DFT results

| Crystal | Symmetry | Functional | Result |
|---|---|---|---|
| ZrNbTa2Ge2 | P4mm | PET-OMat-S (machine-learned potential) | cell volume V (Z = 1) 108.8 Å³ |
| CaMgAg2Sb2 | Pm | r²SCAN | cell volume V (Z = 4) 590.9 Å³; volume per atom 24.62 Å³ |
| PdSnTe | P2$_{1}$3, cubic | r²SCAN | cell volume V 283.9 Å³; number of formula units Z 4; volume per atom 23.66 Å³ |
| lithium iron(III) oxide | C2/m, monoclinic | MACE-MPA-0 (machine-learned potential) | cell volume V (Z = 2) 78.35 Å³ |
| PbGeS$_{4}$ | Cmmm, orthorhombic | GGA-PBE | cell volume V (Z = 2) 286.6 Å³ |
| Hf$_{2}$TiSn$_{2}$C$_{2}$ | R-3m, rhombohedral | r²SCAN | cell volume V (hexagonal axes) 342.9 Å³; number of atoms in the cell 21 |
| La$_{2}$Zn | Cmcm, orthorhombic | r²SCAN | cell volume V 363.1 Å³; number of atoms in the cell 12; volume per atom 30.26 Å³ |
| In2S2Te | C2 | PET-OMat-S (machine-learned potential) | cell volume V 528.3 Å³; number of formula units Z 4 |
| molybdenum trisulfide | P-3m1, trigonal | r2SCAN+rVV10 | cell volume V (8 atoms) 148.7 Å³; volume per atom 18.59 Å³ |
| Au$_{2}$Ag$_{3}$In$_{2}$ | C2/m, monoclinic | GGA-PBEsol | cell volume V (Z = 2) 254.3 Å³; volume per atom 18.16 Å³ |
| La$_{4}$Cu$_{2}$O | I4/mmm, tetragonal | r²SCAN | cell volume V 357.8 Å³; number of atoms in the cell 14 |
| CaC2As2 | Pm | r²SCAN | cell volume V (60 atoms) 1065 Å³; volume per atom 17.75 Å³ |
| Fe$_{2}$PdPtNi$_{4}$ | Pmm2, orthorhombic | GGA-PBEsol | cell volume V 95.01 Å³; number of formula units Z 1 |
| Cs2SrOsO6 | Fm-3m | GGA-PBEsol | cell volume V (40 atoms) 659.5 Å³ |
| NiTlTe | C2/m | r2SCAN+rVV10 | cell volume V (Z = 4) 289.0 Å³ |
| PdFeCo$_{6}$ | Cmmm, orthorhombic | PET-OMat-S (machine-learned potential) | cell volume V (Z = 2) 185.8 Å³ |